First-principles data

| formula | space group | method | result |
|---|---|---|---|
| anti-Ruddlesden–Popper Ca4As2O | - | r²SCAN, quasi-harmonic to first order, at constant pressure, with the electrons' part, if any | heat capacity at constant pressure at room temperature (r2SCAN) 164.5 J/(mol K) |
| orthorhombic LaAuOSe | Cmme, no. 67 | PBEsol, harmonic | PBEsol first phonon gap edge ratio (upper/lower, 1 if gapless) 1.07; zero-point vibrational energy calculated with PBEsol 32.7 meV atom⁻¹; phonon entropy at 298 K calculated with the PBEsol functional 146.8 J/(mol K); constant-volume heat capacity at 298 K (PBEsol, harmonic approximation) 92.0 J/(mol K) |